Computed values

KPPb [P3m1], nonmagnetic calculation | r²SCAN+rVV10 | atomic volume: 30.8 A^3/atom
C<sub>13</sub>H<sub>23</sub>BN<sub>2</sub> [P2<sub>1</sub>] | r²SCAN+rVV10 | second-order elastic constant C<sub>44</sub>: 5.6 GPa | second-order elastic constant C<sub>55</sub>: 7.7 GPa | second-order elastic constant C<sub>66</sub>: 4.5 GPa | second-order elastic constant C<sub>15</sub>: -1.5 GPa | second-order elastic constant C<sub>25</sub>: -0.8 GPa | second-order elastic constant C<sub>35</sub>: 0.1 GPa
Ba<sub>2</sub>CoGa [R3m], +1% strain applied along the [11-20] axis | r²SCAN+rVV10 | atomic volume: 34.6 A^3/atom
PaRb<sub>2</sub>S<sub>3</sub> [C2/m] | r²SCAN+rVV10 | average Bader charge of Rb: 0.80 e | average Bader charge of Pa: 2.25 e | average Bader charge of S: -1.28 e
K2NaInP2 [C2/c], S substituting for P, 1 in 8 | PBEsol (remark: doubtful) | net magnetic moment of the simulation cell (spin only): 0.222 μ_B | maximum spin magnetic moment on a single atom: 0.031 μ_B
AgMg<sub>4</sub>Rh<sub>3</sub> [R-3m], (10-11) slab | r2SCAN | vacuum work function: 3.81 eV
ordered W<sub>0.5</sub>Mo<sub>0.5</sub>O<sub>3</sub> [Amm2] | r2SCAN | avg. Bader vol. (W): 9.1 Å^3 | avg. Bader vol. (Mo): 8.9 Å^3 | avg. Bader vol. (O): 15.1 Å^3
NbRuIrMo [Pmmm], on the lattice of NbRuIrCo | vdW-DF3-opt2 | calculated band gap E<sub>g</sub>: 0.00 eV
trigonal Si<sub>3</sub>N<sub>4</sub> (10-10) with a rhombohedral ZnSnF<sub>6</sub> (01-12) overlayer | r²SCAN+rVV10 | ideal work of separation (W<sub>sep</sub>): 2.25 J/m^2 | d<sub>min</sub> (film–substrate): 1.57 Å | interface dipole barrier: 1.09 eV
KCuZrSe3 [Cmcm], Ba on K's site | HSE06 (remark: further charges may be stable) | (+/0) donor level above the valence band: 1.01 eV | (+/0) donor level below the conduction band: 0.00 eV
BaCu<sub>2</sub>S<sub>2</sub> [I4/mmm] | r2SCAN | unsigned quadrupole coupling constant (QCC) of Cu: 2.57 MHz | highest pure quadrupole resonance frequency of copper: 1.28 MHz | principal EFG component V<sub>zz</sub> at the S site: -0.071 ×10²¹ V/m² | asymmetry parameter η of the S EFG tensor: 0.00 | unsigned quadrupole coupling constant (QCC) of S: 0.120 MHz | highest pure quadrupole resonance frequency of sulfur: 0.060 MHz
AgCa<sub>2</sub>Ge<sub>4</sub>Mn<sub>3</sub> [C222] | PBEsol+DMFT | largest local d moment surviving at long times in the paramagnet: 3.464 μ_B | largest instantaneous d-shell moment m<sub>inst</sub>: 3.620 μ_B
P63/mmc Hf(0001) on R-3 ZnTiO3(0001) | r²SCAN+rVV10 (remark: this method failed a lab check: work of separation) | ideal work of separation (W<sub>sep</sub>): 3.18 J/m^2
Au<sub>3</sub>Cu<sub>4</sub>Zn [Immm] | r2SCAN | average Bader charge of Cu: 0.23 e | average Bader charge of Au: -0.51 e | average Bader charge of Zn: 0.62 e
YCuNiGe2 [I-4m2] | PET-OMat-S (machine-learned potential) | Voigt–Reuss–Hill shear modulus: 49.73 GPa | aggregate Young's modulus Y (VRH): 129.6 GPa | second-order elastic constant C<sub>11</sub>: 168.7 GPa | second-order elastic constant C<sub>12</sub>: 63.01 GPa | second-order elastic constant C<sub>13</sub>: 90.04 GPa | second-order elastic constant C<sub>33</sub>: 166.7 GPa
layered LiO<sub>2</sub>Rh [R-3m], (10-17) slab, terminated by half a layer of Li, with O beneath | r2SCAN | occupied surface-state energy referenced to the valence band top: 0.21 eV | depth of empty surface states below the conduction band minimum: 0.57 eV | average surface stress (f<sub>xx</sub> + f<sub>yy</sub>)/2 (positive in tension): 0.9 N/m